When NbCoP [Pnma] is calculated with PBEsol+DMFT, the electronic heat capacity coefficient γ is 6.819 mJ/(mol K²).
When VMoN2 [P-3m1] is calculated with PBEsol+DMFT, the electronic heat capacity coefficient γ is 6.724 mJ/(mol K²).
When the (10-10) face of W2Co3Ni3 [R32] (3.9 Å thin film) is calculated with PBEsol+DMFT, the electronic heat capacity coefficient γ is 68.416 mJ/(mol K²).
When SmRh [Pm-3m] is calculated with PBEsol+DMFT, the electronic heat capacity coefficient γ is 3.862 mJ/(mol K²).